Calculated properties

Calculations on La2Co2In (Cmmm) with DFT (r2SCAN) yield an energy above hull (E_hull) of 61 meV atom⁻¹, an E_coh of 4.19 eV/atom, a total DOS at the Fermi energy of 0.47 per eV per atom, a bare Sommerfeld coefficient of 5.60 mJ/(mol K²) and a ρ of 7.05 g/cm3.